Calculated properties

With r2SCAN+rVV10, we obtain for potassium dithiomolybdate (K2MoO2S2) (C2/c) a CV at 50 K of 51.1 J/(mol K), a CV at 100 K of 96.6 J/(mol K), a CV at 200 K of 133.0 J/(mol K), a CV at 298 K of 149.1 J/(mol K), a CV at 600 K of 165.9 J/(mol K) and a CV at 1000 K of 171.5 J/(mol K). With r2SCAN meta-GGA, we obtain for orthorhombic iron diselenide (FeSe2) a CV at 50 K of 9.6 J/(mol K), a CV at 100 K of 35.7 J/(mol K), a CV at 200 K of 60.3 J/(mol K), a CV at 298 K of 67.8 J/(mol K), a CV at 600 K of 72.9 J/(mol K) and a CV at 1000 K of 74.1 J/(mol K). In the lab, it shows a heat capacity of 72.9 J/(mol K) (298 K). With r2SCAN+U, we obtain for Sr10FeRu4O20 (I4/m) a CV at 50 K of 140 J/(mol K), a CV at 100 K of 368 J/(mol K), a CV at 200 K of 620 J/(mol K), a CV at 298 K of 728 J/(mol K), a CV at 600 K of 830 J/(mol K) and a CV at 1000 K of 858 J/(mol K). With r2SCAN meta-GGA, we obtain for ScLaSi (I4/mmm) a CV at 50 K of 22.5 J/(mol K), a CV at 100 K of 48.6 J/(mol K), a CV at 200 K of 66.0 J/(mol K), a CV at 298 K of 70.8 J/(mol K), a CV at 600 K of 73.8 J/(mol K) and a CV at 1000 K of 74.4 J/(mol K). Calculations on MgCaBaSb2 (Cmc21) with r2SCAN+rVV10 yield a CV at 50 K of 54.0 J/(mol K), a CV at 100 K of 92.5 J/(mol K), a CV at 200 K of 114.5 J/(mol K), a CV at 298 K of 120.0 J/(mol K), a CV at 600 K of 123.5 J/(mol K) and a CV at 1000 K of 124.5 J/(mol K). Calculations on erbium orthovanadate (ErVO4) (I41/a) with r2SCAN meta-GGA yield a CV at 50 K of 16.2 J/(mol K), a CV at 100 K of 46.2 J/(mol K), a CV at 200 K of 87.6 J/(mol K), a CV at 298 K of 110.4 J/(mol K), a CV at 600 K of 136.2 J/(mol K) and a CV at 1000 K of 144.6 J/(mol K). Calculations on YInB2O6 (R-3) with r2SCAN meta-GGA yield a CV at 50 K of 22 J/(mol K), a CV at 100 K of 66 J/(mol K), a CV at 200 K of 125 J/(mol K), a CV at 298 K of 160 J/(mol K), a CV at 600 K of 212 J/(mol K) and a CV at 1000 K of 234 J/(mol K). With r2SCAN meta-GGA, we obtain for Ga2PtCa (Cmcm) a CV at 50 K of 36.4 J/(mol K), a CV at 100 K of 71.6 J/(mol K), a CV at 200 K of 91.2 J/(mol K), a CV at 298 K of 95.6 J/(mol K), a CV at 600 K of 98.8 J/(mol K) and a CV at 1000 K of 99.2 J/(mol K). Calculations on Ga2InBiS6 (C2/c) with r2SCAN meta-GGA yield a CV at 50 K of 75 J/(mol K), a CV at 100 K of 143 J/(mol K), a CV at 200 K of 207 J/(mol K), a CV at 298 K of 228 J/(mol K), a CV at 600 K of 244 J/(mol K) and a CV at 1000 K of 247 J/(mol K). Calculations on W2Ag3Na3O6F6 (R-3) with r2SCAN meta-GGA yield a CV at 50 K of 130 J/(mol K), a CV at 100 K of 242 J/(mol K), a CV at 200 K of 364 J/(mol K), a CV at 298 K of 418 J/(mol K), a CV at 600 K of 472 J/(mol K) and a CV at 1000 K of 488 J/(mol K). Calculations on Cr2MgO6 (Amm2) with r2SCAN+U yield a CV at 50 K of 25.2 J/(mol K), a CV at 100 K of 59.4 J/(mol K), a CV at 200 K of 118.8 J/(mol K), a CV at 298 K of 155.7 J/(mol K), a CV at 600 K of 200.7 J/(mol K) and a CV at 1000 K of 215.1 J/(mol K). With r2SCAN+rVV10, we obtain for ordered Ga0.2Al0.8Sb (Imm2) a CV at 50 K of 15.6 J/(mol K), a CV at 100 K of 28.8 J/(mol K), a CV at 200 K of 41.6 J/(mol K), a CV at 298 K of 45.8 J/(mol K), a CV at 600 K of 48.8 J/(mol K) and a CV at 1000 K of 49.4 J/(mol K). With r2SCAN meta-GGA, we obtain for Ca2PtAlO6 (P21/c) a CV at 50 K of 18 J/(mol K), a CV at 100 K of 68 J/(mol K), a CV at 200 K of 149 J/(mol K), a CV at 298 K of 191 J/(mol K), a CV at 600 K of 232 J/(mol K) and a CV at 1000 K of 243 J/(mol K). With r2SCAN meta-GGA, we obtain for kyanite (Al2SiO5) (P-1) a CV at 50 K of 3.2 J/(mol K), a CV at 100 K of 24.0 J/(mol K), a CV at 200 K of 80.8 J/(mol K), a CV at 298 K of 120.8 J/(mol K), a CV at 600 K of 172.0 J/(mol K) and a CV at 1000 K of 188.8 J/(mol K). Experiment gives it a heat capacity of 28 cal/(mol K) (kyanite, 298 K). With r2SCAN+U, we obtain for Fe2Rb4O5 (C2/c) a CV at 50 K of 89 J/(mol K), a CV at 100 K of 154 J/(mol K), a CV at 200 K of 211 J/(mol K), a CV at 298 K of 236 J/(mol K), a CV at 600 K of 263 J/(mol K) and a CV at 1000 K of 270 J/(mol K). Calculations on CuLaSeS (P21/c) with r2SCAN meta-GGA yield a CV at 50 K of 36.4 J/(mol K), a CV at 100 K of 68.8 J/(mol K), a CV at 200 K of 89.6 J/(mol K), a CV at 298 K of 94.8 J/(mol K), a CV at 600 K of 98.4 J/(mol K) and a CV at 1000 K of 99.2 J/(mol K).